Sn₂MgCa₃ [Ibam] | r2SCAN meta-GGA (remark: without LO-TO splitting) | top optical phonon: 256 cm⁻¹
TaGe [P2₁3] | r2SCAN meta-GGA (remark: without LO-TO splitting) | top optical phonon: 279 cm⁻¹
TaFe2Ni [P4/mmm], at 2.5 GPa | DFT (PBEsol) (remark: without LO-TO splitting) | top optical phonon: 280 cm⁻¹
ordered Ba₁.₅Ca₀.₅PN₃ [P-3m1] | r2SCAN meta-GGA (remark: has imaginary modes; without LO-TO splitting) | top optical phonon: 1086 cm⁻¹
Zn₃LaO₄ [Pm-3n] | SevenNet-0 (machine-learned potential) (remark: without LO-TO splitting) | top optical phonon: 427 cm⁻¹
Pb5GeSe6 [C2/m] | MACE-MPA-0 (machine-learned potential) (remark: without LO-TO splitting) | top optical phonon: 142 cm⁻¹
BiHgBaCs [F-43m] | DFT (PBEsol) (remark: without LO-TO splitting) | top optical phonon: 80 cm⁻¹
Sb₈Te₉ [R-3m] | r2SCAN+rVV10 (remark: without LO-TO splitting) | top optical phonon: 179 cm⁻¹
AuCd-type PtMo | EAM (force field) (remark: without LO-TO splitting) | top optical phonon: 175 cm⁻¹
B₅P₃As₂ [C2] | GFN1-xTB (tight binding) (remark: without LO-TO splitting) | top optical phonon: 755 cm⁻¹
Mo₂ScSi₂ [P4/mbm] | PET-MAD-S 1.6 (machine-learned potential) (remark: without LO-TO splitting) | top optical phonon: 491 cm⁻¹
pyrochlore Ru₂Bi₂O₇ | r2SCAN meta-GGA (remark: has imaginary modes; without LO-TO splitting) | top optical phonon: 664 cm⁻¹
In4AlPAs4 [R3m], -1% uniaxial strain along [11-20] | PET-OMat-S (machine-learned potential) (remark: without LO-TO splitting) | top optical phonon: 342 cm⁻¹
CsAg2I3 [Immm] | HSE06 hybrid DFT (remark: without LO-TO splitting) | top optical phonon: 113 cm⁻¹
SrAs₂ [P2₁/m] | HSE06 hybrid DFT (remark: without LO-TO splitting) | top optical phonon: 259 cm⁻¹
TiCa₂O₄ [Pnma] | r2SCAN meta-GGA (remark: without LO-TO splitting) | top optical phonon: 772 cm⁻¹
Ni₂Si [Fm-3m] | PET-OMat-S (machine-learned potential) (remark: without LO-TO splitting) | top optical phonon: 393 cm⁻¹
ordered SrSe₀.₇₅S₀.₂₅ [R-3m] | r2SCAN+rVV10 (remark: without LO-TO splitting) | top optical phonon: 245 cm⁻¹
ordered Sr₀.₅Ca₀.₅Br [R-3m], uniaxial strain ∥ [1-100]: -3% | r2SCAN meta-GGA (remark: without LO-TO splitting) | top optical phonon: 160 cm⁻¹
ordered Ge₀.₇₅Si₀.₂₅O₂ [Pmmm] | DFT (PBEsol) (remark: without LO-TO splitting) | top optical phonon: 859 cm⁻¹
RhAgW₂ [Pmm2] | HSE06 hybrid DFT (remark: without LO-TO splitting) | top optical phonon: 226 cm⁻¹
BeZn3Se4 [P-4m2] | r2SCAN meta-GGA (remark: without LO-TO splitting) | top optical phonon: 507 cm⁻¹
MoRb₂Cl₄Br₂ [I4/mmm] | MACE-MPA-0 (machine-learned potential) (remark: without LO-TO splitting) | top optical phonon: 305 cm⁻¹
Al₄Cu₂AgIr [P3m1] | MACE-MPA-0 (machine-learned potential) (remark: without LO-TO splitting) | top optical phonon: 341 cm⁻¹